DFT results

According to r2SCAN meta-GGA, GeNa8O18Si6 (R-3m, #166) has an n-type DOS effective mass of 0.48 m_e, an effective conduction band density of states (300 K) of 8.4e+18 cm^-3, a spacing of the two lowest CBs of 1.19 eV, a mh of 9.6 m_e, a density-of-states mass md* for holes of 18 m_e and a valence band effective density of states Nv at 300 K of 1.9e+21 cm^-3. According to PBEsol+DMFT, CoNi2Ru5 (I4/mmm, #139) (under an applied pressure of 16 GPa) has a largest lasting magnetic moment of any d shell in the paramagnetic regime of 0.845 μ_B, a max. instantaneous d moment of 1.648 μ_B and a ratio of the quasiparticle effective mass to the band mass of 1.717. According to r2SCAN+rVV10, ordered HgTe0.8Se0.2 (R3m, #160) has an electric field gradient Vzz at Se of -5.95 ×10²¹ V/m² and a η of the EFG at Se of 0.00. According to r2SCAN meta-GGA, HfS4Sc2 (Cmmm, #65) has a spectral extent of optical hyperbolicity of 0.00 eV and an interband ε2 averaged over 800–2500 nm of 4.5.